formula, space group, case, method, remark, result
MgHg3S4, P-43m, -, PET-MAD-S 1.6 (machine-learned potential), -, shear modulus (Hill average) 14.06 GPa; Young's modulus (Hill average) 38.85 GPa; elastic constant C11 64.57 GPa; elastic constant C12 50.01 GPa; elastic constant C44 21.80 GPa; Poisson's ratio (Hill average) 0.382
Y2Ru5AlSi2, P4/mbm, -, r²SCAN, -, states at the Fermi level per eV per atom of its element (Y 4d) 0.26; states at the Fermi level per eV per atom of its element (Ru 4d) 0.83; states at the Fermi level per eV per atom of its element (Al 3p) 0.21; states at the Fermi level per eV per atom of its element (Si 3p) 0.13
Ga4InAgTe8, C2, at 600 K, r2SCAN+rVV10, -, lattice thermal conductivity (a) 1.2 W/(m K); lattice thermal conductivity (b) 1.2 W/(m K); lattice thermal conductivity (c) 1.2 W/(m K)
Eu2Si5N8, Pmn2_1, -, HSE, -, calculated band gap 2.49 eV
CaKAt3, Cmcm, -, r2SCAN+rVV10, -, quadrupole coupling size (Ca) 0.281 MHz; highest NQR line (Ca) 0.059 MHz
cubic CsGeBr3, Pm-3m, -, r2SCAN+rVV10, -, electron density of states mass 0.76 m_e; effective density of conduction states at 300 K 1.7e+19 per cm³; distance to the next conduction band 0.00 eV; hole mass 0.061 m_e; hole density of states mass 0.055 m_e; effective density of valence states at 300 K 3.2e+17 per cm³
In2Te3, Cm, -, r2SCAN+rVV10, elastically unstable, elastic constant (C44) -4.0 GPa; elastic constant (C55) 7.5 GPa; elastic constant (C66) 11.1 GPa; elastic constant (C15) 9.5 GPa; elastic constant (C25) 6.9 GPa; elastic constant (C35) 6.1 GPa
SnGe3O8, Immm, -, GW (G₀W₀@r2SCAN), -, calculated least direct gap 3.87 eV; quasiparticle weight at valence top 0.78; quasiparticle weight at conduction bottom 0.84; calculated band gap with spin-orbit coupling 3.88 eV; calculated least direct gap with spin-orbit coupling 3.88 eV
Sr3BaO4, Pm-3m, at 300 K, r²SCAN, -, median free path (heat carriers) 23 nm; median speed (heat carriers) 2.9 km/s; median lifetime (heat carriers) 8.7 ps
Ga2Cu4AgLiS8, Amm2, -1% biaxial strain in the (010) plane, r²SCAN, -, calculated band gap 0.00 eV
Eu2RbCsSb2, P4mm, Sb-121 Moessbauer spectrometry, r2SCAN+rVV10, -, mean isomer shift against InSb 1.20 mm/s
Ga6RuCa2, P-3m1, -, r²SCAN, -, field gradient Vzz (Ca) 1.72 ×10²¹ V/m²; field gradient's asymmetry (Ca) 0.00; quadrupole coupling size (Ca) 1.70 MHz; highest NQR line (Ca) 0.364 MHz; field gradient Vzz (Ru) -1.49 ×10²¹ V/m²; field gradient's asymmetry (Ru) 0.00
monoclinic TaTe2, C2/m, -, r2SCAN+rVV10, -, states at Fermi level with spin-orbit coupling 0.34 per eV per atom
RhIrB2O6, R-3, -, r²SCAN, -, elastic constant (C11) 471 GPa; elastic constant (C12) 183 GPa; elastic constant (C13) 176 GPa; elastic constant (C33) 245 GPa; elastic constant (C44) 135 GPa; elastic constant (C14) 53.1 GPa
Zn3Pd4Sc2, C2/m, -, r²SCAN, -, volume 15.5 Å³ per atom
β-Cr2CaO4, -, -, r2SCAN+U, -, bulk over shear modulus 1.69; longitudinal sound speed 8.49 km/s; transverse sound speed 4.88 km/s; mean sound speed 5.42 km/s; Debye temperature 743 K; minimum lattice thermal conductivity 2.2 W/(m K)
Cu2InBSe4, I-4, -, r²SCAN, -, lattice thermal conductivity along a at 300 K by the Boltzmann equation in r2SCAN 3.39 W/(m K); lattice thermal conductivity along b at 300 K by the Boltzmann equation in r2SCAN 3.39 W/(m K); lattice thermal conductivity along c at 300 K by the Boltzmann equation in r2SCAN 3.31 W/(m K); free path beyond which half of the heat is carried at 300 K by the Boltzmann equation in r2SCAN 72.5 nm; mean lattice thermal conductivity with one isotope of each element at 300 K by the Boltzmann equation in r2SCAN 3.43 W/(m K); share of the heat-carrying phonons' scattering that is by four-phonon collisions at 300 K by the Boltzmann equation in r2SCAN 10.0 %
AgCu4Pd7, C2/m, -, r²SCAN, -, interband ε2 (0.5 eV) 75; interband ε2 (0.75 eV) 59; interband ε2 (1 eV) 54; interband ε2 (1.25 eV) 38; interband ε2 (1.5 eV) 27; interband ε2 (2 eV) 17
Co5ZrSc4, P4/mmm, -, r²SCAN, -, interband ε2 (0.5 eV) 25; interband ε2 (0.75 eV) 19; interband ε2 (1 eV) 16; interband ε2 (1.25 eV) 14; interband ε2 (1.5 eV) 14; interband ε2 (2 eV) 15
BaCuS2O8, P-1, -, r2SCAN and HSE06, -, electronic permittivity 2.83; ionic permittivity 5.00; refractive index 1.68; birefringence 0.087; reflectance below the gap 0.065; electronic polarisability 13.8 Å³ per formula unit
La4O4TeS, Cmmm, -0.8% biaxial strain in the (100) plane, B3PW91, -, calculated band gap 3.70 eV
TaBSe, R-3m, -, HSE06+D3(BJ), -, bulk modulus 105 GPa
Ga4Au2Sr3, C2/m, -, r²SCAN, -, elastic constant (C44) 33.6 GPa; elastic constant (C55) 12.8 GPa; elastic constant (C66) 31.1 GPa; elastic constant (C15) -17.4 GPa; elastic constant (C25) 2.8 GPa; elastic constant (C35) -18.7 GPa
LaNi3–InGaAs2(001) interface, -, -, r2SCAN with HSE06 band edges, this method failed its lab check, electron barrier -0.46 eV; hole barrier 0.98 eV
PbSr2I6, C2/m, -, r2SCAN shifted to the HSE06 gap+SOC, -, refractive index at long wavelengths 2.09; electronic permittivity 4.39; refractive index at 589 nm 2.23; birefringence at long wavelengths 0.052; birefringence at 589 nm 0.078; Abbe number 9.5
Sn2AuPd6, C2/m, -, r²SCAN, -, field gradient Vzz (Sn) 0.58 ×10²¹ V/m²; field gradient's asymmetry (Sn) 0.35
In4I4Br, C2/m, -, r2SCAN+rVV10, -, reflectance (450 nm) 27 %; reflectance (550 nm) 29 %; reflectance (633 nm) 23 %; reflectance (650 nm) 22 %
MnTiO3-II, -, "-2.4% biaxial strain in the (0001) plane, other dimensions held", GGA-PBEsol, -, magnetic moment 0.00 μB per atom
Pd2HfGe2, I4/mmm, on the lattice of Co2HfGe2, r²SCAN, -, mean distance to the nearest neighbour 2.384 Å; mean distance from the Pd site to its 4 nearest neighbours 2.346 Å
Pm-3m NiAl(110) on P-3m1 ZrSe2(0001), -, -, r2SCAN+rVV10 with HSE06 band edges, this method failed a lab check: a barrier's change between two metals on one substrate, electron barrier 0.129 eV; hole barrier 0.717 eV
C22H24Cl4Cu2N6S2, P-1, -, r2SCAN+rVV10, -, energy above hull 264 meV/atom; cohesive energy 4.67 eV/atom; density 1.78 g/cm³
Al4Ga3As7, Cm, -, HSEsol, -, calculated widest gap near the Fermi level 1.975 eV; calculated gap between filled and empty levels 1.975 eV